Calculated properties

According to r²SCAN+rVV10, an Os(0001) coating on W-ended W2B(001) has an ideal work of separation (W_sep) of 6.32 J/m², an adhesion work (no more than twice the surface energy of the metal) of 6.32 J/m², a Young's contact angle of 43 ° and an interface spacing of 2.23 angstrom.
According to r²SCAN with spin–orbit coupling, conduction electrons in orthorhombic YGaTe3 in Ama2 (remark: The undoped crystal's own electrons and holes change the coefficient by 10 μV/K or more up to 10¹⁸ per cm³ at 600 K and up to 10¹⁹ at 900 K, and the second set's often at heavier doping and lower temperature too. Those values hang on the gap, and on giving electrons and holes the same relaxation time. r2SCAN usually makes a gap too narrow. HSE06 gives these bands a gap of 0.84 eV) has a maximum PF/τ at 300 K with a Seebeck coefficient of at least 100 μV/K in magnitude of 2.7 ×10¹⁰ W/(m K² s) and a maximum PF/τ at 600 K with a Seebeck coefficient of at least 100 μV/K in magnitude of 16 ×10¹⁰ W/(m K² s).
According to DFT-r2SCAN, monoclinic CaLa2B10O19 in C2 has a first moment of the normalized calcium partial phonon density of states of 222 1/cm, a first moment of the normalized lanthanum partial phonon density of states of 133 1/cm, a first moment of the normalized boron partial phonon density of states of 885 1/cm and a first moment of the normalized oxygen partial phonon density of states of 570 1/cm.
According to DFT (LDA), orthorhombic PbSnSeS in Pmm2 (+3% equibiaxial strain in (100)) has a V/N of 26.2 A^3/atom.